{"formula": "Ga₁₀NiCoSc₂", "sg": "P4/mmm", "xc": "DFT-r2SCAN", "permittivity at 633 nm (ε1)": 4.6, "permittivity at 633 nm (ε2)": 29}
{"formula": "MgNiAl4", "sg": "Cmcm", "xc": "DFT-r2SCAN", "permittivity at 633 nm (ε1)": -13, "permittivity at 633 nm (ε2)": 30}
{"formula": "Mg3Ag4Al2", "sg": "C2/m", "xc": "DFT-r2SCAN", "permittivity at 633 nm (ε1)": -10, "permittivity at 633 nm (ε2)": 28}
{"formula": "ScZr3P4", "sg": "P2/c", "xc": "DFT-r2SCAN", "permittivity at 633 nm (ε1)": 2.2, "permittivity at 633 nm (ε2)": 8.0}